{"formula": "tetragonal K3NO3", "sg": "I4cm", "xc": "DFT (r2SCAN)", "energy difference ΔE (non-polar reference minus polar structure) [meV/atom]": 761}